{"compound": "Mn₃I₇Br", "space_group": "P3m1", "method": "r²SCAN+U+rVV10", "unit cell volume (Z = 1) [Å³]": 367.0}